DFT results

formula & space group & case & method & remark & result \\
\hline
Ba3NpZr2O9 & P-3m1 & - & DFT-HSE06 & - & calculated minimum vertical gap between the valence and conduction bands 3.36 eV \\
amorphous Nb28.57O71.43 (at.%) & - & Bi dopant on a Nb site (Bi(Nb)), average over sites & DFT-HSE06 & this method failed its lab check; a learned potential made the glass; often metastable & E(0/-) - E_VBM 2.65 eV; E_CBM - E(0/-) 1.66 eV \\
junction between gallium antimonide and In0.0625Al0.9375As0.125Sb0.875, coherently strained to (110)-oriented GaSb & - & - & HSE06 with spin–orbit coupling & - & conduction band discontinuity ΔEc (positive if higher in In0.0625Al0.9375As0.125Sb0.875) 0.399 eV; valence band discontinuity ΔEv (positive if higher in GaSb) 0.466 eV; calculated band gap of GaSb 0.593 eV; calculated band gap of In0.0625Al0.9375As0.125Sb0.875 1.458 eV \\
tetragonal AlTlLi2Se4 & I-4 & - & r²SCAN+rVV10 & - & average electron effective mass 0.37 m₀ \\
Ni2Co3O8 & C2/m & - & DFT-r2SCAN & - & formation energy -1.16 eV atom⁻¹ \\
hexagonal InSrAsO & P63mc & free holes & r²SCAN with spin–orbit coupling & - & thermoelectric power at 600 K and a carrier density of 1e+18 cm⁻³ 529 uV/K; thermoelectric power at 600 K and a carrier density of 1e+19 cm⁻³ 335 uV/K; thermoelectric power at 600 K and a carrier density of 1e+20 cm⁻³ 171 uV/K; thermoelectric power at 600 K and a carrier density of 1e+21 cm⁻³ 74 uV/K \\
orthorhombic CrGe & Amm2 & - & DFT-r2SCAN & - & shortest Cr–Cr distance 2.48 Å; shortest Cr–Ge distance 2.54 Å \\
hexagonal PaRb2Si3O9 & P63/m & - & DFT-r2SCAN & - & energy above the convex hull 0.0 meV per atom; atomisation energy per atom 6.22 eV atom⁻¹; ρ_calc 4.33 g/cc; DFT+SOC formation energy -3.058 eV atom⁻¹ \\